Calculated properties

According to r²SCAN + spin-orbit coupling, Sr3CaS4 in P4/mmm has a ΔSO of 0.10 eV, a spin splitting ΔEVB of 0.00 meV, a linear-in-k valence-band spin-splitting parameter of 0.00 eV Å, a spin-orbit-induced spin splitting in the conduction band of 0.00 meV and a SOC-induced spin-splitting parameter α (conduction band) of 0.00 eV Å.